Simulation summary

Formula	Symmetry	Theory	Result
RhIr3S6	R3	r2SCAN meta-GGA	volume of the conventional unit cell (hexagonal axes, 30 atoms) 491.4 Å³
Pt8In2Al	P4/mmm	r2SCAN meta-GGA	conventional cell volume 178.5 Å³; number of atoms in the cell 11
Rb2I2BrCl3	R3m	PET-MAD-S 1.6 (machine-learned potential)	unit cell volume (hexagonal axes) 838.7 Å³; number of atoms in the cell 24
RuW3C2N2	P3m1	PET-OMat-S (machine-learned potential)	unit-cell volume (8 atoms) 84.38 Å³